According to PBEsol, ordered Sn0.25Si0.75 in P-4m2, no. 115 has a bulk modulus of 76 GPa.
At the PET-OMat-S (machine-learned potential) level, Al3P2N in P3m1 shows a bulk modulus of 95 GPa.